We ran hybrid DFT (HSE06) on a pair made of F incorporated on the O sublattice and In incorporated on the Hf sublattice in baddeleyite-type HfO2 and found that its metastable double acceptor level (−1/−2) above E_v is 4.63 eV and its metastable double acceptor level (−1/−2) below E_c is 1.06 eV.